Calculated properties

C7Cl5N (Pc) was studied in HSE06+D3, where its unit-cell volume (26 atoms) equals 512.0 Å³. RbYTe2 (P63/mmc) was studied in r2SCAN, where its conventional cell volume (8 atoms) equals 300.8 Å³. Zr3InH2 (P4/mmm) was studied in r2SCAN, where its unit cell volume (6 atoms) equals 92.52 Å³. MgCd5SeTe5 (P3m1) was studied in PBEsol, where its cell volume (12 atoms) equals 396.1 Å³.